Computed values

[HSE06] amorphous AlN, V on Al's site, mean over sites (remark: this method missed its lab check in oxides; a learned potential made the glass): Et − EV, vertical transition -1 → 0 = 2.37 eV, vertical charge transition level below the CBM, charge -1 to 0 = 1.14 eV